formula & space group & case & method & remark & result \\
\hline
MgHg$_{2}$S$_{3}$ & Imm2 & p-type conduction & r2SCAN+SOC & The undoped crystal's own electrons and holes change the coefficient by 10 μV/K or more up to 10¹⁸ per cm³ at 900 K, and the second set's often at heavier doping and lower temperature too. Those values hang on the gap, and on giving electrons and holes the same relaxation time. r2SCAN usually makes a gap too narrow. HSE06 gives these bands a gap of 1.53 eV & thermoelectric power at 600 K and a carrier density of 1e+18 cm⁻³ 655 μV K⁻¹; thermoelectric power at 600 K and a carrier density of 1e+19 cm⁻³ 458 μV K⁻¹; thermoelectric power at 600 K and a carrier density of 1e+20 cm⁻³ 270 μV K⁻¹; thermoelectric power at 600 K and a carrier density of 1e+21 cm⁻³ 119 μV K⁻¹ \\
Ba$_{2}$CaO$_{3}$ & P$\bar{3}$m1 & p-type conduction & r2SCAN+SOC & - & thermoelectric power at 600 K and a carrier density of 1e+18 cm⁻³ 837 μV K⁻¹; thermoelectric power at 600 K and a carrier density of 1e+19 cm⁻³ 639 μV K⁻¹; thermoelectric power at 600 K and a carrier density of 1e+20 cm⁻³ 441 μV K⁻¹; thermoelectric power at 600 K and a carrier density of 1e+21 cm⁻³ 247 μV K⁻¹ \\
Cu$_{3}$POSe$_{3}$ & Cm & mobile electrons & r2SCAN+SOC & The undoped crystal's own electrons and holes change the coefficient by 10 μV/K or more up to 10¹⁸ per cm³ at 600 K and up to 10¹⁹ at 900 K, and the second set's often at heavier doping and lower temperature too. Those values hang on the gap, and on giving electrons and holes the same relaxation time. r2SCAN usually makes a gap too narrow. HSE06 gives these bands a gap of 1.28 eV & thermoelectric power at 600 K and a carrier density of 1e+18 cm⁻³ -432 μV K⁻¹; thermoelectric power at 600 K and a carrier density of 1e+19 cm⁻³ -271 μV K⁻¹; thermoelectric power at 600 K and a carrier density of 1e+20 cm⁻³ -151 μV K⁻¹; thermoelectric power at 600 K and a carrier density of 1e+21 cm⁻³ -72 μV K⁻¹ \\
alpha-sodium hydroxide & - & p-type conduction & r2SCAN+SOC & - & thermoelectric power at 600 K and a carrier density of 1e+18 cm⁻³ 832 μV K⁻¹; thermoelectric power at 600 K and a carrier density of 1e+19 cm⁻³ 634 μV K⁻¹; thermoelectric power at 600 K and a carrier density of 1e+20 cm⁻³ 437 μV K⁻¹; thermoelectric power at 600 K and a carrier density of 1e+21 cm⁻³ 245 μV K⁻¹ \\
Ba$_{2}$Ca$_{2}$BiAsO & I4mm & p-type conduction & r2SCAN+SOC & The undoped crystal's own electrons and holes change the coefficient by 10 μV/K or more up to 10¹⁹ per cm³ at 600 K and up to 10¹⁹ at 900 K, and the second set's often at heavier doping and lower temperature too. Those values hang on the gap, and on giving electrons and holes the same relaxation time. r2SCAN usually makes a gap too narrow. HSE06 gives these bands a gap of 0.39 eV & thermoelectric power at 600 K and a carrier density of 1e+18 cm⁻³ 97 μV K⁻¹; thermoelectric power at 600 K and a carrier density of 1e+19 cm⁻³ 250 μV K⁻¹; thermoelectric power at 600 K and a carrier density of 1e+20 cm⁻³ 103 μV K⁻¹ \\
rubidium metavanadate & Pbcm & mobile electrons & r2SCAN+SOC & The electrons are so heavy that they may hop rather than move in bands, which the calculation assumes & thermoelectric power at 600 K and a carrier density of 1e+18 cm⁻³ -821 μV K⁻¹; thermoelectric power at 600 K and a carrier density of 1e+19 cm⁻³ -622 μV K⁻¹; thermoelectric power at 600 K and a carrier density of 1e+20 cm⁻³ -424 μV K⁻¹; thermoelectric power at 600 K and a carrier density of 1e+21 cm⁻³ -227 μV K⁻¹ \\
BaAs$_{3}$ & C2/m & p-type conduction & r2SCAN+SOC & The undoped crystal's own electrons and holes change the coefficient by 10 μV/K or more up to 10²⁰ per cm³ at 300 K, up to 10²⁰ at 600 K and up to 10²⁰ at 900 K, and the second set's often at heavier doping and lower temperature too. Those values, of which some even have their sign reversed, hang on the overlap, and on giving electrons and holes the same relaxation time. r2SCAN can close a real gap & thermoelectric power at 600 K and a carrier density of 1e+18 cm⁻³ -2 μV K⁻¹; thermoelectric power at 600 K and a carrier density of 1e+19 cm⁻³ 1 μV K⁻¹; thermoelectric power at 600 K and a carrier density of 1e+20 cm⁻³ 30 μV K⁻¹; thermoelectric power at 600 K and a carrier density of 1e+21 cm⁻³ 20 μV K⁻¹ \\
Rb$_{3}$AlO$_{3}$ & C2/m & mobile electrons & r2SCAN+SOC & - & thermoelectric power at 600 K and a carrier density of 1e+18 cm⁻³ -466 μV K⁻¹; thermoelectric power at 600 K and a carrier density of 1e+19 cm⁻³ -272 μV K⁻¹; thermoelectric power at 600 K and a carrier density of 1e+20 cm⁻³ -105 μV K⁻¹ \\
monoclinic sodium antimony disulfide & - & mobile electrons & r2SCAN+SOC & - & thermoelectric power at 600 K and a carrier density of 1e+18 cm⁻³ -664 μV K⁻¹; thermoelectric power at 600 K and a carrier density of 1e+19 cm⁻³ -466 μV K⁻¹; thermoelectric power at 600 K and a carrier density of 1e+20 cm⁻³ -271 μV K⁻¹; thermoelectric power at 600 K and a carrier density of 1e+21 cm⁻³ -98 μV K⁻¹ \\
LuGaO3 & P63/mmc & holes & r2SCAN+SOC & - & thermoelectric power at 600 K and a carrier density of 1e+18 cm⁻³ 708 μV K⁻¹; thermoelectric power at 600 K and a carrier density of 1e+19 cm⁻³ 510 μV K⁻¹; thermoelectric power at 600 K and a carrier density of 1e+20 cm⁻³ 315 μV K⁻¹; thermoelectric power at 600 K and a carrier density of 1e+21 cm⁻³ 145 μV K⁻¹ \\
wurtzite zinc telluride & P6$_{3}$mc & p-type conduction & HSE06+SOC & - & thermoelectric power at 600 K and a carrier density of 1e+18 cm⁻³ 530 μV K⁻¹; thermoelectric power at 600 K and a carrier density of 1e+19 cm⁻³ 337 μV K⁻¹; thermoelectric power at 600 K and a carrier density of 1e+20 cm⁻³ 169 μV K⁻¹; thermoelectric power at 600 K and a carrier density of 1e+21 cm⁻³ 50 μV K⁻¹ \\
monoclinic potassium hexachlorostannate(IV) & - & p-type conduction & HSE06+SOC & - & thermoelectric power at 600 K and a carrier density of 1e+18 cm⁻³ 800 μV K⁻¹; thermoelectric power at 600 K and a carrier density of 1e+19 cm⁻³ 601 μV K⁻¹; thermoelectric power at 600 K and a carrier density of 1e+20 cm⁻³ 403 μV K⁻¹; thermoelectric power at 600 K and a carrier density of 1e+21 cm⁻³ 206 μV K⁻¹ \\
CuInGeSe4 & I-4 & electrons & r2SCAN+SOC & - & thermoelectric power at 600 K and a carrier density of 1e+18 cm⁻³ -367 μV K⁻¹; thermoelectric power at 600 K and a carrier density of 1e+19 cm⁻³ -187 μV K⁻¹; thermoelectric power at 600 K and a carrier density of 1e+20 cm⁻³ -100 μV K⁻¹; thermoelectric power at 600 K and a carrier density of 1e+21 cm⁻³ -73 μV K⁻¹ \\
TiSn$_{2}$O$_{4}$ & P4$_{2}$/mbc & p-type conduction & r2SCAN+SOC & The undoped crystal's own electrons and holes change the coefficient by 10 μV/K or more up to 10¹⁸ per cm³ at 900 K, and the second set's often at heavier doping and lower temperature too. Those values hang on the gap, and on giving electrons and holes the same relaxation time. r2SCAN usually makes a gap too narrow & thermoelectric power at 600 K and a carrier density of 1e+18 cm⁻³ 694 μV K⁻¹; thermoelectric power at 600 K and a carrier density of 1e+19 cm⁻³ 495 μV K⁻¹; thermoelectric power at 600 K and a carrier density of 1e+20 cm⁻³ 299 μV K⁻¹; thermoelectric power at 600 K and a carrier density of 1e+21 cm⁻³ 120 μV K⁻¹ \\
barium metavanadate & C2/m & mobile electrons & r2SCAN+SOC & The electrons are so heavy that they may hop rather than move in bands, which the calculation assumes & thermoelectric power at 600 K and a carrier density of 1e+18 cm⁻³ -909 μV K⁻¹; thermoelectric power at 600 K and a carrier density of 1e+19 cm⁻³ -710 μV K⁻¹; thermoelectric power at 600 K and a carrier density of 1e+20 cm⁻³ -512 μV K⁻¹; thermoelectric power at 600 K and a carrier density of 1e+21 cm⁻³ -311 μV K⁻¹ \\
PbCdO$_{3}$ & Pnma & mobile electrons & r2SCAN+SOC & The undoped crystal's own electrons and holes change the coefficient by 10 μV/K or more up to 10¹⁸ per cm³ at 300 K, up to 10¹⁹ at 600 K and up to 10¹⁹ at 900 K, and the second set's often at heavier doping and lower temperature too. Those values hang on the gap, and on giving electrons and holes the same relaxation time. r2SCAN usually makes a gap too narrow & thermoelectric power at 600 K and a carrier density of 1e+18 cm⁻³ -128 μV K⁻¹; thermoelectric power at 600 K and a carrier density of 1e+19 cm⁻³ -116 μV K⁻¹; thermoelectric power at 600 K and a carrier density of 1e+20 cm⁻³ -47 μV K⁻¹ \\